Compound, Symmetry, Case, Method, Result
Y₂PdCd, Fm3̄m, -, PBEsol, magnetization M 0.00 Bohr magnetons per atom
rock salt BaS, Fm3̄m, "+2% biaxial strain parallel to (001), zero out-of-plane strain", PBE, hole effective mass mh* harmonically averaged over directions 0.598 mₑ; strain energy 8.303 meV atom⁻¹; mean in-plane stress (negative in compression) 1.838 GPa